First-principles data

DFT-r2SCAN gives HfTiCuAu in P4mm an average interband contribution to Im(ε) in the 800–2500 nm range of 20.

DFT-r2SCAN predicts that TaRhCu in Ama2 has an average interband contribution to Im(ε) in the 800–2500 nm range of 29.

DFT-r2SCAN predicts that Mg3Ni4P4 in Immm has an average interband contribution to Im(ε) in the 800–2500 nm range of 15.

DFT-r2SCAN predicts that La3MgN3 in P4/mmm has an average interband contribution to Im(ε) in the 800–2500 nm range of 7.8.

DFT-r2SCAN gives Ta2NbRh3 in P4/mmm an average interband contribution to Im(ε) in the 800–2500 nm range of 23.

DFT-r2SCAN predicts that Y3Ag2Ge4 in C2/m has an average interband contribution to Im(ε) in the 800–2500 nm range of 26.

DFT-r2SCAN predicts that ZrNiRh2 in P4/mmm has an average interband contribution to Im(ε) in the 800–2500 nm range of 32.

DFT-r2SCAN predicts that La4Rh3Cu in Pmm2 has an average interband contribution to Im(ε) in the 800–2500 nm range of 28.

DFT-r2SCAN predicts that SmAuAs2 in Cmce has an average interband contribution to Im(ε) in the 800–2500 nm range of 15.

DFT-r2SCAN predicts that LaMnRuSi2 in I-4m2 has an average interband contribution to Im(ε) in the 800–2500 nm range of 22.

DFT-r2SCAN gives Sc6InGa in P4/mmm an average interband contribution to Im(ε) in the 800–2500 nm range of 34.

DFT-r2SCAN predicts that ZrNiRhGa in I-4m2 has an average interband contribution to Im(ε) in the 800–2500 nm range of 28.

DFT-r2SCAN gives Ca2CuZn3Ge4 in P-4m2 an average interband contribution to Im(ε) in the 800–2500 nm range of 23.

r2SCAN+rVV10 gives Ca2SnSb4 in P-4m2 an average interband contribution to Im(ε) in the 800–2500 nm range of 13.